Computed values

Calculations on NaCaSb (space group F-43m) with DFT-r2SCAN yield a volume of the conventional unit cell of 398.5 Å³ and a number of formula units Z of 4.
With PET-OMat-S (machine-learned potential), we obtain for PtTi6Ge2 (space group P-62m, No. 189) a volume of the conventional unit cell (Z = 1) of 149.8 Å³ and a volume per atom of 16.64 Å³.
Calculations on Cd3BeTe3S (space group Cm, No. 8) with DFT-PBEsol yield a volume of the conventional unit cell (16 atoms) of 449.1 Å³.
Calculations on ZrCaAs (space group P4/nmm, No. 129) with DFT-r2SCAN yield a volume of the conventional unit cell of 140.2 Å³ and a number of atoms in the cell of 6.
Calculations on ZnCd2MgTe4 (space group R3m, No. 160) with DFT-PBEsol yield a volume of the conventional unit cell (hexagonal axes) of 1556 Å³, a number of formula units Z of 6 and a volume per atom of 32.42 Å³.
Calculations on Pt3Ge2Sb (space group P21, No. 4) with DFT-r2SCAN yield a volume of the conventional unit cell of 220.7 Å³ and a number of formula units Z of 2.
Calculations on Cu2La3SrO8 (space group Amm2, No. 38) with DFT-r2SCAN yield a volume of the conventional unit cell of 372.7 Å³ and a number of atoms in the cell of 28.
With SevenNet-0 (machine-learned potential), we obtain for W3VZr2 (space group Cmmm, No. 65) a volume of the conventional unit cell of 211.5 Å³ and a number of formula units Z of 2.